Computed values

## NbVN2 (space group P-6m2)
GGA-PBEsol results
formation enthalpy: -1.2 eV atom⁻¹